Computed values

Within r²SCAN+U shifted to the HSE06 gap, the barium nickel fluoride Ba$_2$Ni$_7$F$_{18}$ (P-1) is found to have a direct absorption onset at α = 1 μm⁻¹ of 6.26 eV, a calculated absorption onset relative to the band gap of 0.28 eV, a direct absorption onset at α = 10 μm⁻¹ of 7.28 eV, a coefficient of direct absorption for 589 nm light of 0.00 per μm and a theoretical maximum power conversion efficiency of a 0.5 μm thick solar cell from direct absorption of 0.0 %.
Within DFT (r2SCAN), WNi3Zn2 (P4/mmm) is found to have a density of states at the Fermi level with spin-orbit coupling of 0.49 per eV per atom and a cohesive energy including spin-orbit coupling of 4.18 eV per atom.
Zr$_2$Ni$_4$InAl intermetallic (P-3m1) was studied in DFT (r2SCAN), where its R(450 nm) equals 50 %, its R(550 nm) equals 46 %, its R(633 nm) equals 41 % and its R(650 nm) equals 40 %.
HoOF (R-3m) was studied in hybrid DFT (HSE06) (remark: 4f levels left out), where its calculated E$_g$ equals 6.79 eV.
RhTe$_2$S$_6$ (C2/m) was studied in r²SCAN+rVV10, where its V$_{zz}$(Rh) equals 1.49 ×10²¹ V/m², its rhodium electric field gradient (EFG) asymmetry parameter equals 0.34, its V$_{zz}$(Te) equals -15.7 ×10²¹ V/m² and its tellurium electric field gradient (EFG) asymmetry parameter equals 0.40.
Sc$_2$Mg$_2$AuHgZn$_2$ (P-4m2) was studied in DFT (r2SCAN), where its real part ε$_1$ of the complex permittivity for 633 nm light equals -2.6 and its optical dielectric constant (imaginary part, 633 nm) equals 11.
Within DFT (r2SCAN), HfZrON$_2$ (I4mm) (T = 600 K) is found to have a lattice thermal conductivity along the a axis within a single 100 nm grain of 6.9 W m⁻¹ K⁻¹, a b-axis lattice thermal conductivity of a single 100 nm grain of 6.9 W m⁻¹ K⁻¹ and a phonon thermal conductivity in the c direction inside one 100 nm grain of 4.5 W m⁻¹ K⁻¹.
the lithium copper hydride Li$_3$CuH$_4$ (Pmn2$_1$) was studied in DFT (r2SCAN), where its V$_{zz}$(Cu) equals -0.68 ×10²¹ V/m², its copper electric field gradient (EFG) asymmetry parameter equals 0.68, its absolute value of the nuclear quadrupole coupling constant of copper equals 3.63 MHz and its max. NQR freq. (Cu) equals 1.95 MHz.
Within r²SCAN with HSE06 band edges, a selenium vacancy in CdAl$_4$As$_4$Se (R3m) (in the growth environment that most promotes this defect) (remark: further charges may be stable) is found to have a defect formation energy of the +2 charge state for E$_F$ at the valence band edge of 0.42 eV, a defect formation energy of the 0 charge state for E$_F$ at the valence band edge of 1.05 eV, a defect formation energy of the -1 charge state for E$_F$ at the valence band edge of 2.78 eV and a defect formation energy of the -2 charge state for E$_F$ at the valence band edge of 4.68 eV.
Li2BaZrF8 (I-4) was studied in DFT (r2SCAN), where its effective mass of holes in the a–b plane equals 9.4 mₑ and its c-axis hole effective mass equals 6.1 mₑ.
Within GW (G0W0 from PBEsol), the rubidium niobium oxide Rb$_3$NbO$_4$ (I-42m) is found to have a calculated E$_g$ of 5.03 eV.
The (100) surface plane of Ir$_2$CoZn intermetallic (I-4m2) (7.4 Å thick film) was studied in DFT-PBEsol (remark: doubtful), where its work function Φ equals 5.13 eV.
BaAuZn$_2$ intermetallic (R-3m) was studied in DFT (r2SCAN), where its cell volume per atom equals 25.0 A^3/atom.
the barium gallium telluride BaGa$_2$Te$_4$ (Cccm) was studied in r²SCAN with spin–orbit coupling (remark: The undoped crystal's own electrons and holes change the coefficient by 10 μV/K or more up to 10¹⁸ per cm³ at 600 K and up to 10¹⁹ at 900 K, and the second set's often at heavier doping and lower temperature too. Those values, of which some even have their sign reversed, hang on the gap, and on giving electrons and holes the same relaxation time. r2SCAN usually makes a gap too narrow. HSE06 gives these bands a gap of 0.95 eV), where its intrinsic carrier concentration n$_i$ at T = 300 K equals 7.9e+13 cm⁻³, its intrinsic carrier concentration n$_i$ at T = 600 K equals 9e+16 cm⁻³ and its intrinsic carrier concentration n$_i$ at T = 900 K equals 1.2e+18 cm⁻³.
Within DFT (r2SCAN), the zirconium palladium phosphide ZrPdP (P-62m) is found to have a formation energy per atom of -1.14 eV per atom.
Ca6HfSe5S3 (Fmm2) was studied in DFT-PBEsol, where its harmonic mean of the directional hole effective masses equals 0.498 mₑ, its arithmetic mean of the Voigt and Reuss shear moduli equals 32.24 GPa, its E$_{VRH}$ equals 79.21 GPa, its highest phonon frequency at q = 0 for the cell used in the calculation equals 280.4 cm-1, its excess enthalpy over a mechanical mixture of Fm-3m Ca$_6$HfS$_8$ and Fm-3m Ca$_6$HfSe$_8$ equals 9.350 meV per atom and its Poisson's ratio (Voigt–Reuss–Hill average) equals 0.228.
Within DFT-PBEsol, the potassium gold phosphide K$_3$Au$_3$P$_2$ (R-3m) is found to have a lowest ω$_{opt}$(Γ) (< 0 if imaginary) of 45.01 cm-1.
the lutetium zirconium oxide Lu$_2$Zr$_2$O$_7$ (C2/m) was studied in DFT (r2SCAN), where its NN Zr–O separation equals 1.94 angstrom and its NN Lu–O separation equals 2.16 angstrom.
Within rev-vdW-DF2, CsKCd$_2$SPo$_2$ (Cm) (+3.6% (001) biaxial strain) is found to have a total energy per atom referenced to zero strain of 8.163 meV per atom and an average in-plane normal stress (+ tensile, − compressive) of 0.932 GPa.
Within hybrid DFT (HSE06), the (010) surface plane of calcium gold bismuth selenide CaAuBiSe$_3$ (P2$_1$/m) (4.0 Å thick film) is found to have an E$_{vac}$ − E$_{VBM}$ of 5.79 eV.
InGa$_5$P$_2$As$_4$ (Pm) (+2.4% (001) biaxial strain) was studied in hybrid DFT (HSE06), where its calculated E$_g$ equals 0.99 eV.
the niobium oxide Nb$_2$O$_3$ (P-1) was studied in DFT (r2SCAN), where its calculated E$_g$ equals 0.00 eV.
the gallium tantalum oxide GaTaO$_4$ (Cmmm) was studied in DFT (r2SCAN), where its absolute value of the nuclear quadrupole coupling constant of tantalum equals 1440 MHz and its max. NQR freq. (Ta) equals 286 MHz.
the potassium protactinium sulfide KPa$_2$S$_5$ (Immm) was studied in r²SCAN+rVV10, where its saturation magnetization equals 0.059 T and its spin polarization of the density of states at the Fermi level equals 100 %.
Within r²SCAN+rVV10, WMo$_3$Te$_2$S$_6$ (P-6m2) (remark: metallic, and in good metals electrons carry most of the heat) is found to have a Pugh's ductility index (B/G) of 1.54, a longitudinal speed of sound of 3.98 km/s, a v$_t$ of 2.35 km/s, a mean sound velocity v$_m$ of 2.61 km/s, a characteristic Debye temperature Θ of 287 K and a minimum lattice thermal conductivity of 0.66 W m⁻¹ K⁻¹.
Within DFT (r2SCAN), the vanadium rhodium germanide VRhGe (P4/nmm) is found to have a ρλ along the worst axis of 61.6 ×10⁻¹⁶ Ω m².
the praseodymium scandium silicide PrScSi (I4/mmm) was studied in DFT (r2SCAN), where its V$_{zz}$(Sc) equals 1.91 ×10²¹ V/m², its scandium electric field gradient (EFG) asymmetry parameter equals 0.59, its absolute value of the nuclear quadrupole coupling constant of scandium equals 10.1 MHz, its max. NQR freq. (Sc) equals 2.10 MHz, its V$_{zz}$(Si) equals -0.27 ×10²¹ V/m² and its silicon electric field gradient (EFG) asymmetry parameter equals 0.00.
A random alloy of (Nb$_x$Mo$_{1-x}$)$_2$O$_5$ (x = 0.9375) (C2/c) was studied in DFT (r2SCAN), where its mixing energy per atom (ΔE$_{mix}$) equals 4.9 meV per atom, its regular-solution coefficient of the mixing energy equals 0.291 eV per shared site, its net magnetic spin moment μ$_{spin}$ equals 0.02 μB/atom, its crystallographic density D$_x$ equals 5.24 g/cm^3 and its volume in excess of the Vegard's law prediction equals 0.0 %.
Within DFT (r2SCAN), NiC$_4$N$_6$ (P4$_2$/mnm) (remark: elastically unstable) is found to have a C11 of 28.2 GPa, a C12 of 31.2 GPa, a C13 of 56.2 GPa, a C33 of 220 GPa, a C44 of 11.4 GPa and a C66 of 23.3 GPa.
Sc3TiPt12 (P4/mmm) was studied in DFT (r2SCAN), where its calculated band gap in the presence of spin-orbit coupling equals 0.00 eV.
Within DFT (r2SCAN), Ru$_2$Sb$_3$P (Pm) is found to have a single-axis rms displacement u$_{rms}$ (Ru, 298 K) of 0.057 angstrom, a single-axis rms displacement u$_{rms}$ (Sb, 298 K) of 0.064 angstrom and a single-axis rms displacement u$_{rms}$ (P, 298 K) of 0.067 angstrom.
CaAl$_3$(BO$_3$)$_4$ (R32) was studied in DFT (r2SCAN), where its C11 equals 381 GPa, its C12 equals 186 GPa, its C13 equals 92.6 GPa, its C33 equals 234 GPa, its C44 equals 71.6 GPa and its C14 equals 23.8 GPa.